DFT results

When TaTeBr₃ (No. 13) is calculated with r²SCAN+D4, the total magnetic moment is 0.00 μB/formula unit. When Ca₃Mg₂Cu₂As₄ (No. 164) is calculated with r2SCAN meta-GGA, the total magnetic moment is 0.00 μB/formula unit. We ran r2SCAN meta-GGA on LaHf3N4 (P63/mmc) and found that its total magnetic moment is 0.00 μB/formula unit. We ran r2SCAN meta-GGA on BaZnSn₂Se₆ (No. 1) and found that its total magnetic moment is 0.00 μB/formula unit. We ran HSEsol on KYS₂ (No. 166) and found that its total magnetic moment is 0.00 μB/formula unit. We ran r²SCAN+rVV10 on TiPtSe2Te2 (P-3m1) and found that its total magnetic moment is 0.28 μB/formula unit. When CuAlOTe (No. 129) is calculated with r²SCAN+rVV10 (remark: the magnetic order is undecided), the total magnetic moment is 0.4 μB/formula unit. We ran rSCAN on Fe₂SeTe (No. 187) (remark: another spin order may be lower) and found that its total magnetic moment is 4.68 μB/formula unit.